First-principles data

| Formula | Symmetry | Method | Remark | Result |
|---|---|---|---|---|
| BaTaPO<sub>2</sub> | P4/mmm | GGA-PBEsol | - | cell volume (5 atoms) 84.45 Å³; volume per atom 16.89 Å³ |
| SiC | P6<sub>3</sub>/mmc | non-SCC DFTB (tight binding) | - | cell volume 46.02 Å³; number of atoms in the cell 4 |
| half-Heusler NbIrGe | F-43m | HSE06 | - | cell volume (12 atoms) 212.0 Å³; volume per atom 17.67 Å³ |
| Nb<sub>4</sub>C<sub>3</sub> | Pm-3m | r²SCAN | - | cell volume (7 atoms) 87.99 Å³ |
| TiNbGa | P6<sub>3</sub>/mmc | r²SCAN | - | cell volume (6 atoms) 97.50 Å³ |
| Hg4SSe3 | Cm | GGA-PBEsol | - | cell volume 446.8 Å³; number of atoms in the cell 16 |
| CdNi<sub>3</sub>F<sub>8</sub> | R-3 | r2SCAN+U | - | cell volume (hexagonal axes, 36 atoms) 396.4 Å³; volume per atom 11.01 Å³ |
| CsNaGeF6 | C2 | GGA-PBEsol | - | cell volume 339.4 Å³; number of formula units Z 2 |
| NiFe | Pm-3m | EAM (force field) | - | cell volume (2 atoms) 23.13 Å³ |
| Sr3N2Te | Pnma | r²SCAN | - | cell volume (Z = 4) 600.2 Å³; volume per atom 25.01 Å³ |
| GaIn<sub>2</sub>BP<sub>4</sub> | Amm2 | PET-OMAD-S (machine-learned potential) | - | cell volume (16 atoms) 321.6 Å³; volume per atom 20.10 Å³ |
| WV3Si2Ge2 | Pm | GGA-PBEsol | - | cell volume 111.5 Å³; number of formula units Z 1 |
| Ta<sub>2</sub>Ni<sub>4</sub>Al<sub>3</sub>Ge<sub>3</sub> | I4/mmm | r2SCAN+rVV10 | - | cell volume (24 atoms) 318.6 Å³ |
| MnFeB<sub>2</sub> | Imm2 | HSE06 | doubtful: a missing or small moment may come from starting with too little spin, or none | cell volume (8 atoms) 65.11 Å³; volume per atom 8.139 Å³ |
| Rb<sub>2</sub>CuCl<sub>4</sub> | Cmce | r2SCAN+rVV10 | - | cell volume 770.6 Å³; number of atoms in the cell 28 |
| Al<sub>2</sub>PAsO<sub>8</sub> | Cmmm | LDA | - | cell volume (Z = 2) 200.9 Å³; volume per atom 8.373 Å³ |
| Hf4Pd3Au | Pm | r²SCAN | - | cell volume 150.8 Å³; number of formula units Z 1 |
| V9As | P4/m | GGA-PBEsol | - | cell volume (Z = 1) 129.9 Å³ |
| Be<sub>5</sub>Cu | F-43m | TPSS | - | cell volume (Z = 4) 203.7 Å³ |
| YSc<sub>4</sub>AlN<sub>6</sub> | P3m1 | HSE06 | - | cell volume 135.7 Å³; number of formula units Z 1 |
| K<sub>3</sub>ReO<sub>2</sub>(CN)<sub>4</sub> | P-1 | r²SCAN | - | cell volume 268.0 Å³; number of atoms in the cell 14; volume per atom 19.14 Å³ |
| KHIBr | Pm | r2SCAN+rVV10 | - | cell volume (4 atoms) 146.2 Å³ |
| Pb3Si2O7 | R-3c | r²SCAN | - | cell volume (hexagonal axes) 3510 Å³; number of atoms in the cell 216 |
| ZrIrP | P-6m2 | r²SCAN | - | cell volume 49.77 Å³; number of formula units Z 1 |
| Mg<sub>3</sub>SSe<sub>2</sub> | Imm2 | GGA-PBEsol | - | cell volume 298.5 Å³; number of formula units Z 2 |
| Al<sub>5</sub>BN<sub>6</sub> | P-62m | r2SCAN+rVV10 | - | cell volume 141.5 Å³; number of atoms in the cell 12 |
| Tl<sub>2</sub>TeS<sub>4</sub> | C2/m | BEEF-vdW | - | cell volume 429.6 Å³; number of atoms in the cell 14 |
| Sc<sub>2</sub>Co<sub>3</sub>Pt | R-3m | HSE06 | - | cell volume (hexagonal axes) 274.9 Å³; number of formula units Z 3 |
| CaGeF<sub>6</sub> | R-3 | r²SCAN | - | cell volume (hexagonal axes, Z = 3) 343.2 Å³; volume per atom 14.30 Å³ |
| LuCuNO | P4/mmm | r²SCAN | - | cell volume (4 atoms) 46.48 Å³ |
| L12 PdCu3 | Pm-3m | r²SCAN | - | cell volume (4 atoms) 49.77 Å³ |
| Mg<sub>3</sub>ZrB<sub>6</sub>O<sub>14</sub> | Cm | r²SCAN | - | cell volume (48 atoms) 392.6 Å³; volume per atom 8.180 Å³ |